First-principles data

Calculations on Se4SnSr2 in Ama2 with r²SCAN+rVV10 yield a volume of the conventional unit cell of 845.3 Å³, a number of formula units Z of 4 and a volume per atom of 30.19 Å³. Calculations on Al2GaGe2RhSc3 in Amm2 with r2SCAN yield a unit cell volume of 311.0 Å³ and a number of formula units Z of 2. With r2SCAN, we obtain for Co4Ru3 in I4/mmm a conventional cell volume (Z = 2) of 170.2 Å³. With PET-OMAD-S (machine-learned potential), we obtain for ordered MgSe0.5S0.5 in P4/mmm a volume of the conventional unit cell (4 atoms) of 75.27 Å³. Calculations on cubic O2Zr with r2SCAN yield a volume of the conventional unit cell of 132.0 Å³ and a number of atoms in the cell of 12. Calculations on K2NaSnOF5 in I4mm with HSE06 yield a unit cell volume (20 atoms) of 320.1 Å³ and a volume per atom of 16.01 Å³. Calculations on CoPt7 in I4/mmm with EAM (force field) yield a conventional cell volume of 232.0 Å³ and a number of atoms in the cell of 16. Calculations on Cu2PbSe4Zr in Pm with PET-OMat-S (machine-learned potential) yield a conventional cell volume (Z = 1) of 185.8 Å³. Calculations on MgO6V3 in P1 with r²SCAN+U yield a cell volume V of 112.1 Å³ and a number of formula units Z of 1. Calculations on TeSe2 in C2 with optB86b-vdW yield a cell volume V (Z = 2) of 164.5 Å³ and a volume per atom of 27.41 Å³. With PET-OMat-S (machine-learned potential), we obtain for Pd2Sn2Y in I4/mmm a volume of the conventional unit cell (Z = 2) of 224.0 Å³. Calculations on LaInO3 in P63/mmc with AM05 yield a conventional cell volume of 155.4 Å³ and a number of atoms in the cell of 10. With r2SCAN, we obtain for NaPbIrH6 in F-43m a unit cell volume (36 atoms) of 410.4 Å³. With r2SCAN, we obtain for HPRbS3 in C2/m a volume of the unit cell of 570.2 Å³ and a number of atoms in the cell of 24. Calculations on Cd3STe2 in Cc with r²SCAN+rVV10 yield a volume of the unit cell (Z = 4) of 745.4 Å³ and a volume per atom of 31.06 Å³. Calculations on AuNbTi2 in P4/mmm with r²SCAN+SOC yield a volume of the conventional unit cell (4 atoms) of 67.74 Å³ and a volume per atom of 16.94 Å³.